Computed values

According to r²SCAN, Mn2Sr2O4Se (Pnma, no. 62) has an average net Bader charge per Sr atom of 1.60 e, an average net Bader charge per Mn atom of 1.63 e, an average net Bader charge per O atom of -1.28 e and an average net Bader charge per Se atom of -1.34 e. At the r²SCAN level, TmSrF5 (C2/c, no. 15) shows a crystal density of 6.34 g/cc and a signed distance to the hull of all other phases (positive above) of 9 meV atom⁻¹. At the r²SCAN level, Sn3CuCa3 (C2/m, no. 12) shows an unscreened plasma frequency of 2.60 eV, a Fermi-surface rms average of v_F of 5.19 ×10⁵ m/s, an interconnect figure of merit ρλ of 39.4 ×10⁻¹⁶ Ω m², a plasma frequency along the direction where it is lowest of 1.75 eV, a largest intraband plasma frequency of 3.53 eV and a product of bulk resistivity and mean free path (ρ_0λ) along the optimal axis of 23.0 ×10⁻¹⁶ Ω m². According to r2SCAN+SOC, conduction-band electrons in CdC2O2N2H6I2 (P-1, no. 2) has a (PF/τ)_max (300 K) of 10 ×10¹⁰ W/(m K² s), a (PF/τ)_max (600 K) of 23 ×10¹⁰ W/(m K² s) and a (PF/τ)_max (900 K) of 32 ×10¹⁰ W/(m K² s). At the r²SCAN level, LiLa2RuO6 (P21/c) (+1.2% biaxial strain in the (001) plane) shows an absorption edge at α = 10 μm⁻¹ of 2.342 eV, a reflectivity at 589 nm of 24.57 %, an optical constant n at 589 nm of 2.962, an extinction coefficient κ (λ = 589 nm) of 0.103, an optical constant n at 193 nm of 2.256 and an extinction coefficient κ (λ = 193 nm) of 1.175. At the r2SCAN-L level, BiCu6SbSe8 (Amm2, no. 38) ((001) in-plane biaxial strain of +3.6%) (remark: doubtful: the average over energy may be far from the value at the Fermi level itself, and can even change the other way) shows a mean density of states in a window of roughly ±0.4 eV centred on E_F of 0.601 states/eV per atom. At the r²SCAN level, Sc2Au4Al3 (Cmce) shows a 400–700 nm absorption cross section per volume of a sphere in water in the small-particle limit of 18 μm²/μm³ and a 700–1350 nm absorption cross section per volume of a sphere in water in the small-particle limit of 5.1 μm²/μm³. At the r²SCAN level, VCrRh2 (I4/mmm) shows a crystal density of 9.49 g/cc, a signed distance to the hull of all other phases (positive above) of 61 meV atom⁻¹, an atomisation energy per atom of 5.02 eV/atom and a total DOS at the Fermi energy of 0.98 per eV per atom.